Simulation summary

Crystal  Symmetry  Case  Theory  Remark  Result
BaAs₂O₆  P3̄1m  temperature: 300  Boltzmann equation in r2SCAN  -  average κL at room temperature (BTE, r2SCAN) 11.04 W m⁻¹ K⁻¹; lattice thermal conductivity along the least conductive direction at room temperature (r2SCAN) 5.33 W m⁻¹ K⁻¹; ratio of the largest to the smallest principal lattice thermal conductivity at room temperature calculated with r2SCAN 2.6; mode-averaged phonon linewidth normalized by frequency at room temperature with the r2SCAN meta-GGA 1.0 %; wave-like tunneling fraction of the lattice thermal conductivity at room temperature from the Boltzmann transport equation with r2SCAN 2.19 %
AlBe₂F₇  R3̄  temperature: 300, grain: 20  Boltzmann equation in r2SCAN  -  average κL at room temperature (BTE, r2SCAN) 5.51 W m⁻¹ K⁻¹; worst-direction phonon thermal conductivity kph at room temperature (Boltzmann transport, r2SCAN) 4.13 W m⁻¹ K⁻¹; anisotropy factor κ_lat(max)/κ_lat(min) at room temperature from the BTE with the r2SCAN meta-GGA 1.50; mean fractional phonon linewidth at room temperature from r²SCAN Boltzmann transport calculations 2.35 %; wave-like tunneling fraction of the lattice thermal conductivity at room temperature from the Boltzmann transport equation with r2SCAN 7.54 %; average lattice thermal conductivity at room temperature for a grain size of 20 nm (r2SCAN) 3.6 W m⁻¹ K⁻¹
MnGe₃O₈  Cmmm  temperature: 300  Boltzmann equation in r2SCAN  without scattering by spins  average κL at room temperature (BTE, r2SCAN) 40.22 W m⁻¹ K⁻¹; lattice thermal conductivity along the least conductive direction at room temperature (r2SCAN) 32.4 W m⁻¹ K⁻¹; anisotropy factor κ_lat(max)/κ_lat(min) at room temperature from the BTE with the r2SCAN meta-GGA 1.61
HgS  C2/c  temperature: 300  Boltzmann equation in r2SCAN+rVV10  -  average κL at room temperature (BTE, r2SCAN) 1.11 W m⁻¹ K⁻¹; worst-direction phonon thermal conductivity kph at room temperature (Boltzmann transport, r2SCAN) 0.80 W m⁻¹ K⁻¹; anisotropy factor κ_lat(max)/κ_lat(min) at room temperature from the BTE with the r2SCAN meta-GGA 1.91; mean fractional phonon linewidth at room temperature from r²SCAN Boltzmann transport calculations 4.20 %; wave-like tunneling fraction of the lattice thermal conductivity at room temperature from the Boltzmann transport equation with r2SCAN 10.67 %
BeSiO₃  R3̄c  temperature: 300, grain: 20  Boltzmann equation in r2SCAN  -  average κL at room temperature (BTE, r2SCAN) 13.79 W m⁻¹ K⁻¹; worst-direction phonon thermal conductivity kph at room temperature (Boltzmann transport, r2SCAN) 13.31 W m⁻¹ K⁻¹; anisotropy factor κ_lat(max)/κ_lat(min) at room temperature from the BTE with the r2SCAN meta-GGA 1.11; mean fractional phonon linewidth at room temperature from r²SCAN Boltzmann transport calculations 5.64 %; wave-like tunneling fraction of the lattice thermal conductivity at room temperature from the Boltzmann transport equation with r2SCAN 7.76 %; average lattice thermal conductivity at room temperature for a grain size of 20 nm (r2SCAN) 8.1 W m⁻¹ K⁻¹
BiScTeO6  P212121  temperature: 300  Boltzmann equation in r2SCAN  -  average κL at room temperature (BTE, r2SCAN) 2.45 W m⁻¹ K⁻¹; worst-direction phonon thermal conductivity kph at room temperature (Boltzmann transport, r2SCAN) 2.29 W m⁻¹ K⁻¹; anisotropy factor κ_lat(max)/κ_lat(min) at room temperature from the BTE with the r2SCAN meta-GGA 1.19; mean fractional phonon linewidth at room temperature from r²SCAN Boltzmann transport calculations 1.98 %; wave-like tunneling fraction of the lattice thermal conductivity at room temperature from the Boltzmann transport equation with r2SCAN 18.18 %